* CoPt4 (space group R-3m): DFT (r2SCAN) electronic density of states at the Fermi level N(EF) 1.14 per eV per atom
* AgAu2SnTe4 (space group I-42m): r2SCAN+rVV10 electronic density of states at the Fermi level N(EF) 0.44 per eV per atom
* BaMg6Al2 (space group P4/mmm): DFT (r2SCAN) electronic density of states at the Fermi level N(EF) 0.37 per eV per atom
* MnPd6Pt2 (space group C2/m): DFT (r2SCAN) electronic density of states at the Fermi level N(EF) 1.39 per eV per atom
* LaTaNbIr2 (space group I-4m2): DFT (r2SCAN) electronic density of states at the Fermi level N(EF) 0.62 per eV per atom
* Ti4GeC2Sb (space group P-6m2): DFT (r2SCAN) electronic density of states at the Fermi level N(EF) 0.50 per eV per atom
* La3AgZn3 (space group Imm2): DFT (r2SCAN) electronic density of states at the Fermi level N(EF) 0.90 per eV per atom
* MgIrBi (space group F-43m): DFT (r2SCAN) electronic density of states at the Fermi level N(EF) 0.65 per eV per atom
* Hf4MnZn3 (space group P4/mmm): DFT (r2SCAN) electronic density of states at the Fermi level N(EF) 0.36 per eV per atom
* La2Pd3AlSn4 (space group P-4m2): DFT (r2SCAN) electronic density of states at the Fermi level N(EF) 0.36 per eV per atom
* Eu2OI2 (space group Ibam): r2SCAN+rVV10 electronic density of states at the Fermi level N(EF) 0.13 per eV per atom
* Ti2MnSi3 (space group P6_3/mmc): DFT (r2SCAN) electronic density of states at the Fermi level N(EF) 0.60 per eV per atom
* TmCr4Al8 (space group I4/mmm): DFT (r2SCAN) electronic density of states at the Fermi level N(EF) 0.29 per eV per atom
* BaAg2Zn3 (space group C2/m): DFT (r2SCAN) electronic density of states at the Fermi level N(EF) 0.39 per eV per atom
* Sc2OsZn (space group P4/mmm): DFT (r2SCAN) electronic density of states at the Fermi level N(EF) 0.51 per eV per atom
* BaAl2Ge2 (space group Pnma): DFT (r2SCAN) electronic density of states at the Fermi level N(EF) 0.051 per eV per atom
* Na3NpSn2Te6 (space group C2/m): r2SCAN+rVV10 electronic density of states at the Fermi level N(EF) 0.33 per eV per atom
* Gd6Co2Al (space group Immm): DFT (r2SCAN) electronic density of states at the Fermi level N(EF) 0.58 per eV per atom
* Sc3PuS4 (space group R-3m): DFT (r2SCAN) electronic density of states at the Fermi level N(EF) 0.70 per eV per atom
* HT-TbTiGe: DFT (r2SCAN) electronic density of states at the Fermi level N(EF) 0.45 per eV per atom
* Nb5Pt4Cu (space group P4/mmm): DFT (r2SCAN) electronic density of states at the Fermi level N(EF) 0.60 per eV per atom
* Au8In2Ga (space group Immm): DFT (r2SCAN) electronic density of states at the Fermi level N(EF) 0.28 per eV per atom
* VCoIr2 (space group P4/mmm): DFT (r2SCAN) electronic density of states at the Fermi level N(EF) 0.58 per eV per atom
* ScPdAs (space group Pnma): DFT (r2SCAN) electronic density of states at the Fermi level N(EF) 0.028 per eV per atom
* Bi3GeS6 (space group Cmc2_1): r2SCAN+rVV10 electronic density of states at the Fermi level N(EF) 0.42 per eV per atom
* YMg3Ni2 (space group C2/m): DFT (r2SCAN) electronic density of states at the Fermi level N(EF) 0.53 per eV per atom
* La3Ni8Ga (space group R3m): DFT (r2SCAN) electronic density of states at the Fermi level N(EF) 0.59 per eV per atom
* Li4NiCuGa2 (space group P-4m2): DFT (r2SCAN) electronic density of states at the Fermi level N(EF) 0.35 per eV per atom
* BaInN (space group C2/m): r2SCAN+rVV10 electronic density of states at the Fermi level N(EF) 0.26 per eV per atom
* ordered Sr0.5Ca0.5MgBi2 (space group I4mm): r2SCAN+rVV10 electronic density of states at the Fermi level N(EF) 0.22 per eV per atom
* Pt4Ag (space group Immm): DFT (r2SCAN) electronic density of states at the Fermi level N(EF) 1.19 per eV per atom
* VFe14Si (space group Cmmm): DFT (r2SCAN) electronic density of states at the Fermi level N(EF) 0.54 per eV per atom